Calculated properties

r²SCAN gives intermetallic YPt5Al2 in I4/mmm, No. 139 a superconducting T_c for a Coulomb pseudopotential of 0.10 of 0.00 K and a superconducting T_c for a Coulomb pseudopotential of 0.16 of 0.00 K.